BaYGa3O7 in Cmm2 / r²SCAN / electron band mass 0.40 m_e